r2SCAN predicts that Pt5Al7 (Amm2) has a unit-cell volume of 360.6 Å³ and a number of atoms in the cell of 24.

PBEsol predicts that Ruddlesden-Popper Ba2SnO4 (I4/mmm) has a unit cell volume (14 atoms) of 228.0 Å³ and a volume per atom of 16.29 Å³.